{"formula": "Au4 Pd1 Zn1", "sg": "C2/m, No. 12", "xc": "r2SCAN", "computed fundamental gap including spin–orbit effects [eV]": 0.00}
{"formula": "Ba2 C6 Ca1 N6 O6", "sg": "R-3, No. 148", "case": "(0001) slab, Ba-terminated, with C3O3N3 beneath", "xc": "r2SCAN", "shift of the outer Ba atoms toward the vacuum, relative to the slab midplane [Å]": -0.63}
{"formula": "Mn1 O4 Se1", "sg": "Cmcm, No. 63", "xc": "r²SCAN+U", "Mn RMS displacement per axis at 298 K [Å]": 0.096, "Se RMS displacement per axis at 298 K [Å]": 0.080, "O RMS displacement per axis at 298 K [Å]": 0.106}
{"formula": "Y6AsP3Se2", "sg": "C2/m", "xc": "r2SCAN", "absorption cross section per unit volume of a small sphere in water from 400 to 700 nm [μm²/μm³]": 8.7, "absorption cross section per unit volume of a small sphere in water from 700 to 1350 nm [μm²/μm³]": 18}